{"formula": "K2Na2IO6", "sg": "C2/m", "xc": "DFT (r2SCAN)", "unit cell volume [Å³]": 347.6, "number of formula units Z": 2}